DFT results

r²SCAN predicts that PbTiF6 (R-3m) has an energy above the hull (EAH) of 0.0 meV/atom, an energy of cohesion of 4.88 eV atom⁻¹, a calculated density of 5.79 g/cc and an energy of formation including the spin-orbit interaction of -3.232 eV atom⁻¹.
HSE06 + SOC gives holes in chalcopyrite ZnSiSb2 a Seebeck coefficient at 600 K and a carrier concentration of 1e+18 cm⁻³ of 488 μV K⁻¹, a Seebeck coefficient at 600 K and a carrier concentration of 1e+19 cm⁻³ of 296 μV K⁻¹ and a Seebeck coefficient at 600 K and a carrier concentration of 1e+20 cm⁻³ of 134 μV K⁻¹.
r2SCAN with HSE06 band edges predicts that a C dopant on an O site (C_O) in BaSb2O6 (#162) (remark: further charges may be stable) has a ZPL (h⁺ capture at q = 0) of 2.97 eV, a structural relaxation energy after a defect of charge 0 captures a hole of 1.10 eV, a mean phonon energy Eph for capture of a hole by the 0 charge state of 46 meV, a lower bound on the HR factor for hole capture at charge 0 of 23.8, a classical hole capture barrier from the configuration coordinate diagram (initial charge 0) of 0.80 eV and an Eem (radiative h⁺ capture, initial charge 0) of 1.87 eV.
HSE06 gives V2MoSiO6 (P1) a calculated band gap of 1.75 eV.
PBEsol gives Ta2O5 (Pmmn) (-3% biaxial strain in the (001) plane, other dimensions held) a calculated band gap of 2.61 eV. When unstrained Ta2O5 (orthorhombic) is measured, the band gap is 4.1 eV.
PBEsol gives Cd3Hg2Se3Te2 (#8) a lowest ω_opt(Γ) (< 0 if imaginary) of 20.46 cm⁻¹.
PBE0 predicts that C on O's site next to Zr on In's site in bixbyite In2O3 (Ia-3) (remark: the host may rearrange around C_O–Zr_In(+5); C_O–Zr_In(+5) may not be converged; C_O–Zr_In(+2) has rearranged away from the named sites) has a (+5/+2) transition level above the valence band of 2.34 eV.
r²SCAN gives Cu2Cr3NbS8 (#5) a NN Cu–S separation of 2.25 Å, a NN Cr–S separation of 2.40 Å and a NN Nb–S separation of 2.40 Å.
r²SCAN gives Sr5Al2Si7 (#12) a C44 of 34.2 GPa, a C55 of 36.7 GPa, a C66 of 30.1 GPa, a C15 of -0.6 GPa, a C25 of 1.6 GPa and a C35 of -4.6 GPa.
CHGNet 0.3.0+D3(BJ) (machine-learned potential) gives C12H11Cl3CoN6 (P-1) (at 1 GPa) (remark: without LO-TO splitting) a highest Γ-point phonon frequency of 3193 cm⁻¹.
r²SCAN gives the (100) surface of CdHg2S3 (#44) (4.1 Å slab) a VBM depth below vacuum of 5.88 eV.
r2SCAN and r2SCAN+rVV10 gives Cd2SeS (#122) (remark: signs depend on the cell's orientation) a lattice-mediated part of the Pockels coefficient r41 of 1.00 pm/V and a lattice-mediated part of the Pockels coefficient r63 of 0.98 pm/V.